First-principles data

When Sc2Zr2FeRuCo2 [I4mm] is calculated with r²SCAN-L, the unit cell volume (16 atoms) is 255.2 Å³.
We ran LAK on cubic diamond (C) and found that its unit cell volume (8 atoms) is 45.78 Å³ and its volume per atom is 5.722 Å³.
We ran DFT (PBE) on GeIn2S2Te2 [I-4m2] and found that its cell volume V is 369.8 Å³, its number of formula units Z is 2 and its volume per atom is 26.42 Å³.
We ran PET-OMat-S (machine-learned potential) on La4Au3Ge [Pmm2] and found that its volume of the conventional unit cell is 224.1 Å³ and its number of formula units Z is 1.
When InSnBi [Cm] is calculated with PET-MAD-S 1.6 (machine-learned potential), the volume of the unit cell (Z = 2) is 170.3 Å³.
We ran DFT (PBE) on ScInN2 [C2] and found that its cell volume is 294.7 Å³ and its number of formula units Z is 6.
When Pb2MnNpO6 [P2_1/c] is calculated with r²SCAN+U, the unit-cell volume (Z = 2) is 284.8 Å³.
When ScZr2Cu3Al3 [Amm2] is calculated with PBEsol+SOC, the volume of the unit cell (18 atoms) is 291.5 Å³ and the volume per atom is 16.20 Å³.